Calculated properties

HSE06 hybrid DFT gives the (101) surface of antiferroelectric NaCN (Pmmn) (ending in CN over Na, from the bulk band edges) an E_vac − E_CBM of 0.96 eV.

vdW-DF3-opt1 predicts that Ba2MgInAu4Zn4 (C2/m) has a theoretical energy band gap of 0.00 eV.

r2SCAN meta-GGA gives Tl2ScNb6Cl18 (R-3) a magnetization M of 0.04 μB/atom.

HSE06 hybrid DFT predicts that MgCd5Se2Te4 (P3m1) has a theoretical energy band gap of 1.28 eV.

r²SCAN-L gives CdInAsS (R3m) (+1.5% uniaxial strain along [0001]) a volume of 27.5 Å3/atom.

r²SCAN+rVV10 predicts that Tl2RaS2 (R-3m) has a magnitude of CQ(S) of 2.68 MHz and a highest S NQR frequency of 1.34 MHz.

HSE06 + SOC gives holes in Sr2Nb2O7 (C2/m) a 900 K Seebeck coefficient when doped to 1e+18 carriers per cubic centimeter of 808 μV K⁻¹, a 900 K Seebeck coefficient when doped to 1e+19 carriers per cubic centimeter of 609 μV K⁻¹, a 900 K Seebeck coefficient when doped to 1e+20 carriers per cubic centimeter of 412 μV K⁻¹ and a 900 K Seebeck coefficient when doped to 1e+21 carriers per cubic centimeter of 224 μV K⁻¹.

r2SCAN meta-GGA gives a disordered solid solution of CrxMn1−xAu4 (x = 0.75) (I4/m) a mean abs. μ_spin in Cr spheres of 3.78 μ_B and a mean abs. μ_spin in Mn spheres of 4.33 μ_B.

r2SCAN meta-GGA predicts that Hf3V8Al (R3m) has a ΔHf of -0.01 eV/atom.

r²SCAN with HSE06 band edges gives a H interstitial (H_i) in BaY2Si2O7F2 (P-1) a (+/-) charge transition level above the VBM of 4.15 eV and a (+/-) charge transition level below the CBM of 2.78 eV.

PET-MAD-S 1.6 (machine-learned potential) gives ordered Ge0.5Si2.5C (Pmm2) a softest optical mode frequency at q = 0 (negative if unstable) of 110.2 cm⁻¹.

r²SCAN+rVV10 predicts that Li3Sc3TiTe8 (R-3m) has a DOS at EF with SOC of 0.11 per eV per atom.

optPBE-vdW gives NbWMoSe6 (Cm) a theoretical energy band gap of 0.00 eV.

DFT-LDA gives NpCu4Al8 (I4/mmm) a magnetization M of 0.33 μB/atom.

r2SCAN meta-GGA predicts that CaRhIrSi2 (I-4m2) has a principal EFG component Vzz at the Ca site of -2.11 ×10²¹ V/m², a quadrupole asymmetry parameter for calcium of 0.00, a magnitude of CQ(Ca) of 2.08 MHz and a highest Ca NQR frequency of 0.447 MHz.

r2SCAN meta-GGA gives Er3Ni6Si2 (Im-3m) a Bader volume averaged over Er sites of 15.9 Å3, a Bader volume averaged over Ni sites of 13.3 Å3 and a Bader volume averaged over Si sites of 16.3 Å3.

r2SCAN meta-GGA predicts that GeIrTe (P2_1/c) has an elastic stiffness C46 of -26.4 GPa.

HSE06 hybrid DFT predicts that AgCuGa2Te2Se2 (C2) has a theoretical minimum direct band gap of 1.19 eV.

r2SCAN meta-GGA gives Sr2Au3Sn4Ge (P-4m2) a theoretical energy band gap of 0.00 eV.

r2SCAN meta-GGA predicts that Mg5Zn4Al4 (I4/m) has an unscreened free-carrier plasma energy ħω_p of 6.79 eV, a smallest eigenvalue of the unscreened plasma frequency tensor of 6.16 eV, a lowest plasmon excitation energy of 12.94 eV, a LSPR quality factor −ε′/ε″ (λ = 633 nm) of 1.0, a percentage of solar radiation absorbed by an opaque slab of 17 % and a luminous transmittance T_lum for a 10 nm thin film of 12 %.

r2SCAN meta-GGA gives La2Rh4Sb3As (P-4m2) a mean Bader effective charge QB of La of 1.59 e, a mean Bader effective charge QB of Rh of -0.73 e, a mean Bader effective charge QB of Sb of 0.02 e and a mean Bader effective charge QB of As of -0.33 e.

r²SCAN+rVV10 predicts that C4H16Br6N2Sn (Pnnm) has an E above hull of 61 meV/atom, a cohesive energy of the solid of 3.53 eV/atom, a density of 2.81 g/cc and a formation energy per atom including spin-orbit coupling of -0.418 eV/atom.

r²SCAN+rVV10 gives Rb2TeSe2 (Imm2) a hole mass parallel to the c-axis of 0.83 m0, a m*h,a of 1.6 m0 and a hole mass along the b-axis of 2.6 m0.

r2SCAN meta-GGA gives Zr4Al11Si (Pmmm) a ρλ product along the least favorable axis of 33.2 ×10⁻¹⁶ Ω m².

r2SCAN meta-GGA gives rubidium hexafluoroarsenate(V) (R-3) a CBM effective mass of 0.91 m0.

r²SCAN+rVV10 shifted to the HSE06 gap predicts that C24H12B2N4S4 (P-1) has a static refractive index n(0) of 2.26, a high-frequency dielectric constant of 5.09, an optical anisotropy Δn in the long-wavelength limit of 1.179, a birefringence at a wavelength of 589 nm of 1.988, an E_onset (direct absorption, α = 1/μm) of 1.22 eV and a theoretical optical absorption onset relative to Eg of 0.01 eV.

SevenNet-0 (machine-learned potential) gives BaSrAgCuO4 (Pmmm) a polycrystalline shear modulus in the Voigt-Reuss-Hill approximation of 35.64 GPa, an isotropic Young's modulus in the Voigt–Reuss–Hill (VRH) scheme of 92.98 GPa, a highest Γ-point phonon frequency of the simulation cell of 421.5 cm⁻¹, a ΔE_mix vs. P4/mmm Sr2AgCuO4 and P4/mmm Ba2AgCuO4 of 8.260 meV/atom, a νH of 0.304 and a longitudinal sound velocity vl (polycrystalline) of 4.544 km/s.

r²SCAN+rVV10 gives tungsten disulphide (P-6m2) a gravimetric O2 uptake in the first step of 19.4 %.

r2SCAN meta-GGA predicts that Pr5Co2B6 (R-3m) has an interband part of Im ε(ω) at a photon energy of 0.5 eV of 15, an interband part of Im ε(ω) at a photon energy of 0.75 eV of 24, an interband part of Im ε(ω) at a photon energy of 1 eV of 24, an interband part of Im ε(ω) at a photon energy of 1.25 eV of 22, an interband part of Im ε(ω) at a photon energy of 1.5 eV of 25 and an interband part of Im ε(ω) at a photon energy of 2 eV of 28.

DFT (PBEsol) predicts that CdZn2Ga (P4/mmm) has a softest optical mode frequency at q = 0 (negative if unstable) of 59.93 cm⁻¹.

HSE06 hybrid DFT gives Li2AgGa3O6 (C2/m) (remark: doubtful: the cell and its end members may not have kept one structure) a ΔE_mix vs. R-3m AgGaO2 and R-3m LiGaO2 of 141.6 meV/atom.

r2SCAN meta-GGA gives Ba10CuZn4W5O30 (C2/m) an E above hull of 6 meV/atom, a cohesive energy of the solid of 5.76 eV/atom, a density of 7.67 g/cc and a formation energy per atom including spin-orbit coupling of -2.655 eV/atom.